1. GaCuPd4 in No. 12: r2SCAN ⟨dNN⟩ (Ga site, 12-fold coordination) 2.677 Å